Computed values

monoclinic PtNi2Cu3 (Cm) was studied in DFT-r2SCAN, where its unit cell volume (Z = 2) equals 142.0 Å³.
Within r2SCAN+D3(BJ)-ATM, monoclinic ZnInGeAs3 (Cm) is found to have a unit cell volume of 290.0 Å³, a number of formula units Z of 2 and a volume per atom of 24.16 Å³.
Within r2SCAN+rVV10, LuGa3O6 (Pna21) is found to have a unit cell volume (40 atoms) of 436.8 Å³.
Within optB88-vdW, tetragonal CuAuSn (I4/mmm) is found to have a unit cell volume of 229.2 Å³, a number of atoms in the cell of 12 and a volume per atom of 19.10 Å³.